Computed values

Formula & Symmetry & Method & Result \\
\hline
IrRu3O8 & Immm & DFT (r2SCAN) & O a-axis RMS displacement at 298 K 0.057 Å; root-mean-square displacement of oxygen atoms along b at 298 K 0.066 Å; rms thermal displacement of O atoms parallel to c at 298 K 0.066 Å \\
BiLa3S6 & R-3 & r²SCAN+rVV10 & rms thermal displacement of La atoms parallel to c at 298 K 0.108 Å; rms displacement of La perpendicular to c at 298 K 0.103 Å; rms thermal displacement of Bi atoms parallel to c at 298 K 0.110 Å; rms displacement of Bi perpendicular to c at 298 K 0.105 Å; rms thermal displacement of S atoms parallel to c at 298 K 0.128 Å; rms displacement of S perpendicular to c at 298 K 0.110 Å \\